| Compound | Space group | Functional | Result |
|---|---|---|---|
| Cs2Te3 | Immm, no. 71 | HSE06 hybrid DFT | unit cell volume 442.6 Å³; number of formula units Z 2 |
| LaO3Sc | P6_3/mmc, no. 194 | DFT (PBEsol) | unit cell volume (Z = 2) 147.6 Å³ |
| NbTa | Cmmm, no. 65 | DFT (PBEsol) | unit cell volume 70.39 Å³; number of atoms in the cell 4 |
| HfLi2MoO6 | R-3, no. 148 | DFT-LDA | unit cell volume (hexagonal axes, Z = 3) 309.7 Å³; volume per atom 10.32 Å³ |
| InIr | C2/m, no. 12 | r2SCAN meta-GGA | unit cell volume (Z = 10) 364.2 Å³; volume per atom 18.21 Å³ |
| Al3GaO6 | Cm, no. 8 | SevenNet-0 (machine-learned potential) | unit cell volume 200.0 Å³; number of formula units Z 2 |
| IrRu | P-3m1, no. 164 | DFT-LDA | unit cell volume 108.2 Å³; number of formula units Z 4; volume per atom 13.52 Å³ |
| Ba3HfNb4O15 | P4bm | r²SCAN+rVV10 | unit cell volume (Z = 2) 644.5 Å³ |
| FeNi | R-3m, no. 166 | DFT (PBEsol) | unit cell volume (hexagonal axes, 24 atoms) 261.0 Å³ |
| AcFeO3 | Imma | HSE06 hybrid DFT | unit cell volume 251.2 Å³; number of atoms in the cell 20 |
| At2KLiSe6 | R3, no. 146 | HSE06 hybrid DFT | unit cell volume (hexagonal axes) 1222 Å³; number of atoms in the cell 30 |
| Cr2SnTe5 | P21/m | HSE06+D3 | unit cell volume 432.5 Å³; number of atoms in the cell 16 |
| VCr5Mo | P21/m | BEEF-vdW | unit cell volume 174.5 Å³; number of atoms in the cell 14 |
| ZrPdAgSn | F-43m | AM05 | unit cell volume 291.0 Å³; number of atoms in the cell 16; volume per atom 18.18 Å³ |
| Cr2NbPt8 | Immm, no. 71 | r2SCAN meta-GGA | unit cell volume 348.7 Å³; number of formula units Z 2 |
| CsErZnTe3 | Cmcm | vdW-DF-cx | unit cell volume 827.3 Å³; number of formula units Z 4 |